ZrHfBa$_{2}$S$_{6}$ in Fm-3m by r2SCAN + SOC (remark: The undoped crystal's own electrons and holes change the coefficient by 10 μV/K or more up to 10¹⁹ per cm³ at 900 K, and the second set's often at heavier doping and lower temperature too. Those values, of which some even have their sign reversed, hang on the gap, and on giving electrons and holes the same relaxation time. r2SCAN usually makes a gap too narrow. HSE06 gives these bands a gap of 1.25 eV) -> intrinsic S at 600 K -383 μV/K, intrinsic S at 900 K -270 μV/K
Cd$_{2}$Ge$_{2}$AsP$_{3}$ in C2, uniaxial strain ∥ [100]: +1% by DFT-PBEsol -> wavenumber of the lowest-lying optical phonon at the Brillouin zone centre (negative if imaginary) 54.64 cm-1
K3PbRh3O8 in R-3m by DFT-r2SCAN -> calculated direct band gap with SOC 1.79 eV
Hf$_{4}$GeC$_{2}$P in P-6m2 by DFT-HSE06 -> mean density of states in a window of roughly ±0.2 eV centred on E$_{F}$ 0.251 states/eV per atom
langasite-type NbGa$_{3}$Ba$_{3}$Si$_{2}$O$_{14}$, T = 600 K by DFT-r2SCAN -> median mean free path of heat carriers 15 nm, median v$_{g}$ (heat carriers) 2.6 km s⁻¹, median phonon lifetime (heat-carrying modes) 5.7 ps
AgTiF5 in Immm, electrons by HSE06 + SOC -> max. power factor/τ (T = 300 K) 13 ×10¹⁰ W/(m K² s), max. power factor/τ (T = 600 K) 25 ×10¹⁰ W/(m K² s), max. power factor/τ (T = 900 K) 34 ×10¹⁰ W/(m K² s)
BiSnHg in I4mm by DFT-PBEsol (remark: doubtful) -> average band velocity magnitude at E$_{F}$ 10.53 10⁵ m/s
FeCo2Al4 in I4/mmm by DFT-r2SCAN (remark: doubtful) -> mean density of states in a window of roughly ±0.2 eV centred on E$_{F}$ 0.222 states/eV per atom, DOS spin polarization near E$_{F}$ -39.21 %, G$_{Hill}$ 103.7 GPa, E$_{Hill}$ 247.1 GPa, elastic stiffness coefficient c$_{11}$ 259.2 GPa, elastic stiffness coefficient c$_{12}$ 70.08 GPa